First-principles data

According to r2SCAN+rVV10, BaSnTe2 in #14 has a formation energy of -1.17 eV per atom.
At the r2SCAN+U level, RbLiUBr6 in P-31c shows a formation energy of -1.75 eV per atom.